Compound & Space group & Theory & Result \\
\hline
Sr2MgPd3Sb4 & P-4m2, #115 & r2SCAN & states at Fermi level with spin-orbit coupling 0.36 per eV per atom \\
Zr3NiPt2Zn3 & P-62m, #189 & r2SCAN & states at Fermi level with spin-orbit coupling 0.57 per eV per atom; cohesive energy with spin-orbit coupling 4.76 eV/atom \\
Hf6FeSe2 & P-62m, #189 & r2SCAN & states at Fermi level with spin-orbit coupling 0.47 per eV per atom \\
Pd6PtGa2 & Fmmm, #69 & r2SCAN & states at Fermi level with spin-orbit coupling 0.46 per eV per atom \\
Hf3Mo2Ag & P4/mmm, #123 & r2SCAN & states at Fermi level with spin-orbit coupling 0.84 per eV per atom \\
LaPtCu4 & P-6m2, #187 & r2SCAN & states at Fermi level with spin-orbit coupling 0.43 per eV per atom; cohesive energy with spin-orbit coupling 4.47 eV/atom \\
Sc6SbS4 & Cmcm, #63 & r2SCAN & states at Fermi level with spin-orbit coupling 0.65 per eV per atom \\
Pd4SnSb3 & Imm2 & r2SCAN & states at Fermi level with spin-orbit coupling 0.37 per eV per atom \\
Y3Pt2Ge3 & Cmcm & r2SCAN & states at Fermi level with spin-orbit coupling 0.24 per eV per atom \\
Ti3TaNb4 & Immm & r2SCAN & states at Fermi level with spin-orbit coupling 1.38 per eV per atom; cohesive energy with spin-orbit coupling 5.82 eV/atom \\
Ca2Ge2Bi & Cmmm, #65 & r2SCAN+rVV10 & states at Fermi level with spin-orbit coupling 0.35 per eV per atom \\
Cu3SnO4 & I-42m, #121 & r2SCAN+U & states at Fermi level with spin-orbit coupling 0.19 per eV per atom \\
YTaB4 & P6/mmm, #191 & r2SCAN & states at Fermi level with spin-orbit coupling 0.15 per eV per atom; cohesive energy with spin-orbit coupling 6.85 eV/atom \\
ordered Hf3In0.8Al0.2 & P4/mmm, #123 & r2SCAN & states at Fermi level with spin-orbit coupling 0.74 per eV per atom \\
TiIrAl5 & P4/mmm, #123 & r2SCAN & states at Fermi level with spin-orbit coupling 0.41 per eV per atom; cohesive energy with spin-orbit coupling 4.74 eV/atom \\
Nb14WRh & Cmmm, #65 & r2SCAN & states at Fermi level with spin-orbit coupling 0.96 per eV per atom; cohesive energy with spin-orbit coupling 6.44 eV/atom \\
BaPt2Au & R-3m & r2SCAN & states at Fermi level with spin-orbit coupling 0.54 per eV per atom \\
Ta3Mo2Au & P4/mmm, #123 & r2SCAN & states at Fermi level with spin-orbit coupling 0.93 per eV per atom \\
Sr4Pt & Cmce, #64 & r2SCAN+rVV10 & states at Fermi level with spin-orbit coupling 0.65 per eV per atom \\
HfFe5B2 & Immm, #71 & r2SCAN & states at Fermi level with spin-orbit coupling 0.32 per eV per atom; cohesive energy with spin-orbit coupling 5.47 eV/atom \\
BaRuIrP2 & I-4m2, #119 & r2SCAN & states at Fermi level with spin-orbit coupling 0.32 per eV per atom \\
CaMg3Pt2 & C2/m & r2SCAN & states at Fermi level with spin-orbit coupling 0.35 per eV per atom; cohesive energy with spin-orbit coupling 3.61 eV/atom \\
Fe2Pd6Sb & Fmmm & r2SCAN & states at Fermi level with spin-orbit coupling 0.39 per eV per atom \\
Y3Pt4In4 & Immm, #71 & r2SCAN & states at Fermi level with spin-orbit coupling 0.52 per eV per atom \\